compound; space group; system; method; result; measured
monoclinic Cd5 O6 Zn1; C2/m; (1 0 -1) facet, terminated by O over Cd5ZnO4, from the bulk band edges; r2SCAN meta-GGA; surface electron affinity 4.72 eV; -
La3Bi2Ga3O12; Ia-3d; -; r2SCAN meta-GGA; net moment 0.00 μB/atom; -
orthorhombic B4 Mo3; Immm; -; isotropic Eliashberg theory in r2SCAN; superconducting temperature by isotropic Eliashberg theory in r2SCAN, with any correction for spin-orbit coupling 12.2 K; -
monoclinic S2 Sn1 Sr2 Te2; P2_1/m; negative charge carriers (e⁻); HSE06+SOC; "Seebeck coefficient at 900 K (doping 1e+18 per cm³) -538 μV/K; Seebeck coefficient at 900 K (doping 1e+19 per cm³) -374 μV/K; Seebeck coefficient at 900 K (doping 1e+20 per cm³) -190 μV/K; Seebeck coefficient at 900 K (doping 1e+21 per cm³) -72 μV/K"; -
orthorhombic ordered Hg0.5Zn0.5Se; Pna2_1; -; HSE06 hybrid DFT; hole mass (harmonic mean over directions) 0.215 m_e; -
orthorhombic Cd1 Cu2 Se4 Si1; Pmn2_1; -; HSE06 hybrid DFT; theoretical band gap 1.58 eV; -
orthorhombic Te3 Y2; Fddd; -; r2SCAN+rVV10; "density 5.38 g/cm³; energy above competing phases -86 meV/atom; cohesive energy 4.92 eV/atom"; -
monoclinic Mg1 O3 Si1; P2_1/m; -; HSE06+D3; theoretical smallest direct gap 6.937 eV; Mg1 O3 Si1 (enstatite, Pbca): band gap = 8.8 eV (300 K, normal-incidence specular reflectance)
monoclinic Ba2 In2 Sr1; C2/m; -; r2SCAN meta-GGA; bulk modulus 21 GPa; -
tetragonal Mg1 Ru5 Si2 Y2; P4/mbm; -; r2SCAN meta-GGA; "mean Bader charge (Y) 1.67 e; mean Bader charge (Mg) 1.55 e; mean Bader charge (Ru) -1.21 e; mean Bader charge (Si) 0.58 e"; -
CeHTe; P-6m2; -; r2SCAN meta-GGA; "mean Bader basin volume (Ce) 20.7 Å³; mean Bader basin volume (H) 9.0 Å³; mean Bader basin volume (Te) 37.0 Å³"; -
tetragonal Cr4 Fe1 Nb5; P4/mmm; -; r2SCAN meta-GGA; "mean Bader basin volume (Nb) 15.6 Å³; mean Bader basin volume (Cr) 13.9 Å³; mean Bader basin volume (Fe) 14.7 Å³"; -
Ca2VO4Br; Pbcm; -; r2SCAN meta-GGA; "electron mass (along b) 5.4 m_e; electron mass (along c) 18 m_e; electron mass (along a) 19 m_e"; -
AgHg2AlS4; I-42m; (100) surface, ending in 2 S over AgHg2Al, from the bulk band edges; r2SCAN meta-GGA; surface electron affinity 5.75 eV; -
monoclinic C3 Mo2 Sn3 Zr4; C2/c; -; r2SCAN meta-GGA; theoretical band gap with spin-orbit coupling 0.00 eV; -
hexagonal Al1 Hf1 Pd2; P6_3/mmc; -; r2SCAN meta-GGA; "shear modulus 58.4 GPa; Young's modulus 157 GPa; Poisson ratio 0.34; density 10.3 g/cm³; hydrostatic bulk modulus 166 GPa; universal anisotropy index 0.15"; -